Computed values

At the LDA level, MnNi<sub>3</sub>S<sub>4</sub> (P-43m) shows a unit cell volume (Z = 1) of 125.7 Å³.
At the PET-OMat-S (machine-learned potential) level, ScIn<sub>2</sub>Ga<sub>3</sub>Al<sub>6</sub>P<sub>12</sub> (P1) shows a unit cell volume of 532.5 Å³, a number of atoms in the cell of 24 and a volume per atom of 22.19 Å³.
According to r2SCAN, Ta2N (Pnnm) has a conventional cell volume (6 atoms) of 79.50 Å³.
At the GFN1-xTB (tight binding) level, WMoS<sub>2</sub>Se<sub>2</sub> (P3m1) shows a cell volume of 218.7 Å³ and a number of atoms in the cell of 12.
According to PBEsol, MoB<sub>3</sub> (R-3m) has a volume of the conventional unit cell (hexagonal axes) of 200.8 Å³ and a number of atoms in the cell of 24.
At the r2SCAN level, Nb<sub>5</sub>As<sub>2</sub>P<sub>3</sub> (P-6m2) shows a volume of the conventional unit cell of 166.3 Å³ and a number of formula units Z of 1.
At the r2SCAN-L level, ScCu<sub>4</sub>Sn (F-43m) shows a cell volume V of 355.2 Å³ and a number of formula units Z of 4.
According to SevenNet-0 (machine-learned potential), Ti<sub>3</sub>AlB (Pm-3m) has a unit cell volume (5 atoms) of 76.34 Å³ and a volume per atom of 15.27 Å³.
According to r2SCAN, LiFeSn<sub>2</sub>O<sub>6</sub> (R3) has a unit cell volume (hexagonal axes) of 332.0 Å³ and a number of atoms in the cell of 30.
According to LDA, Sb<sub>2</sub>Se<sub>2</sub>Te (R-3m) has a volume of the conventional unit cell (hexagonal axes, 15 atoms) of 404.7 Å³.
According to r2SCAN, LiMgPdSn-type VFeCoAl has a volume of the unit cell (16 atoms) of 188.3 Å³.
At the PBE+D3 level, orthoferrite SmFeO<sub>3</sub> shows a unit cell volume (Z = 4) of 233.0 Å³.
At the MACE-MPA-0 (machine-learned potential) level, Sn5GeSi4 (Cm) shows a unit cell volume of 549.3 Å³ and a number of atoms in the cell of 20.
At the r2SCAN+rVV10 level, sylvite (KCl) shows a unit cell volume of 242.3 Å³ and a number of formula units Z of 4.
At the r2SCAN level, V<sub>4</sub>Pd<sub>5</sub> (Immm) shows a cell volume V of 261.9 Å³, a number of atoms in the cell of 18 and a volume per atom of 14.55 Å³.
According to r2SCAN+rVV10, AgPSe<sub>3</sub> (C2/m) has a unit cell volume of 469.4 Å³ and a number of atoms in the cell of 20.
According to r2SCAN, Zn5STe4 (R3m) has a unit cell volume (hexagonal axes) of 801.0 Å³, a number of formula units Z of 3 and a volume per atom of 26.70 Å³.
According to BEEF-vdW, TiRh3 (Pm-3m) has a volume of the conventional unit cell of 57.76 Å³ and a number of atoms in the cell of 4.
At the r2SCAN+rVV10 level, Sr2CaUS6 (P21/c) shows a volume of the unit cell (20 atoms) of 509.6 Å³ and a volume per atom of 25.48 Å³.
At the r2SCAN+rVV10 level, V2TiS5Te (P3m1) shows a unit cell volume (9 atoms) of 175.4 Å³.
At the r2SCAN level, MgSnF<sub>6</sub> (Fm-3m) shows a unit-cell volume of 489.0 Å³ and a number of formula units Z of 4.
According to PBEsol+U, Ba<sub>2</sub>AgO<sub>2</sub>I (R-3m) has a volume of the unit cell (hexagonal axes) of 496.4 Å³ and a number of atoms in the cell of 18.
According to HSE06, Y2C electride (R-3m) has a unit-cell volume (hexagonal axes) of 207.4 Å³, a number of formula units Z of 3 and a volume per atom of 23.04 Å³.
According to r2SCAN, InF<sub>3</sub> (R-3c) has a unit cell volume (hexagonal axes, Z = 6) of 350.4 Å³ and a volume per atom of 14.60 Å³.
At the r2SCAN level, Ba<sub>4</sub>MgAu<sub>5</sub> (P2<sub>1</sub>/m) shows a cell volume V (Z = 2) of 620.6 Å³.
According to MACE-MPA-0 (machine-learned potential), Al<sub>4</sub>As<sub>3</sub>P (P-43m) has a unit cell volume of 181.2 Å³ and a number of formula units Z of 1.
At the PBEsol level, Ti<sub>5</sub>Ru<sub>4</sub>Cu (P4/m) shows a volume of the unit cell of 141.0 Å³, a number of atoms in the cell of 10 and a volume per atom of 14.10 Å³.
At the LDA+U level, Ba3TiO5 (I4/mcm) shows a unit-cell volume of 598.9 Å³ and a number of formula units Z of 4.
According to PET-MAD-S 1.6 (machine-learned potential), Ge<sub>4</sub>P<sub>2</sub>BrI (Cm) has a cell volume V of 377.5 Å³ and a number of formula units Z of 2.
At the MS2 level, Nb3Si (Pm-3m) shows a unit-cell volume of 66.20 Å³ and a number of formula units Z of 1.
According to r2SCAN, Y2HfZn6 (P6/mmm) has a conventional cell volume (9 atoms) of 167.5 Å³ and a volume per atom of 18.61 Å³.
According to PBEsol, KHg<sub>4</sub>As<sub>3</sub> (P4/mmm) has a unit cell volume (8 atoms) of 201.1 Å³ and a volume per atom of 25.13 Å³.